First-principles data

Calculations on Bi2MgHfO6 (space group R3) with r²SCAN yield a largest electro-optic tensor element rij of 18.6 pm/V, a maximum n³r of 218 pm/V and a maximum n³r/ε with ε along the applied field of 6.84 pm/V.